DFT results

NZP-type CaTi4(PO4)6 (0001), terminated by Ti over 3 O, from the bulk band edges by r2SCAN => valence band maximum below the vacuum level 8.2 eV
YAgW2O8 [C2/m, No. 12] by r2SCAN with independent particles and HSE06's gap, at long wavelengths => long-wavelength birefringence in the independent-particle approximation 0.043, independent-particle refractive index in the long-wavelength limit 2.12
BaMoRuAs2 [I-4m2, No. 119] by SevenNet-0 (machine-learned potential) => lowest ω_opt(Γ) (< 0 if imaginary) 37.60 cm^-1
MoRh6Pt [P4/mmm, No. 123] by r2SCAN => average volume per atom 14 Å³/atom